DFT results

| formula | symmetry | method | remark | result |
|---|---|---|---|---|
| MgPd2Ag | P4/mmm | MS1 | doubtful: it relaxed to a cell whose proportions differ from the given one's by over 8% | volume of the unit cell (Z = 1) 62.34 Å³; volume per atom 15.59 Å³ |
| Y₂N | #166 | r²SCAN | - | conventional cell volume (hexagonal axes, 9 atoms) 190.4 Å³; volume per atom 21.16 Å³ |
| Sn₂PtCa₈ | #12 | r²SCAN | - | unit cell volume (Z = 2) 680.9 Å³ |
| GeSi₇ | #146 | PET-OMAD-S (machine-learned potential) | - | unit cell volume (hexagonal axes) 438.2 Å³; number of formula units Z 3 |
| TaK₂AsO₆ | #225 | MACE-MPA-0 (machine-learned potential) | - | volume of the conventional unit cell (40 atoms) 474.3 Å³; volume per atom 11.86 Å³ |
| zinc-blende InP | F-43m | MACE-MPA-0+D3(BJ) (machine-learned potential) | - | volume of the unit cell (Z = 4) 207.7 Å³ |
| Fr3CsBr4F4 | Amm2 | HSE06 | - | volume of the conventional unit cell (24 atoms) 795.2 Å³ |
| C8H14Cl2N10 | P-1 | r2SCAN+rVV10 | - | conventional cell volume (Z = 1) 312.8 Å³ |
| SnCu₃ | #139 | HSE06 | - | volume of the unit cell (8 atoms) 115.6 Å³; volume per atom 14.44 Å³ |
| RbO₃F | #160 | GGA-PBEsol | - | conventional cell volume (hexagonal axes) 289.7 Å³; number of atoms in the cell 15 |
| PbSiCSn | R3m | r²SCAN | - | volume of the unit cell (hexagonal axes, Z = 3) 268.5 Å³; volume per atom 22.37 Å³ |
| VSe₂ (vanadium diselenide) | #187 | rVV10 | - | cell volume (12 atoms) 250.2 Å³ |
| VNbF₆ | #139 | GGA-PBEsol | - | unit cell volume (Z = 2) 252.0 Å³ |
| PtRhV₂ | #123 | PET-OMat-S (machine-learned potential) | - | unit cell volume (Z = 1) 55.92 Å³ |
| PtCo | #62 | r²SCAN | - | unit-cell volume 106.8 Å³; number of formula units Z 4; volume per atom 13.35 Å³ |
| Zr2TiRh9 | P-3m1 | r²SCAN | - | unit cell volume 177.2 Å³; number of formula units Z 1 |